hexagonal lanthanum oxysulfide
functional: DFT-LDA
cell volume (5 atoms): 95.08 Å³
volume per atom: 19.02 Å³

rock-salt ScS (Fm-3m)
functional: mBEEF
cell volume (8 atoms): 143.6 Å³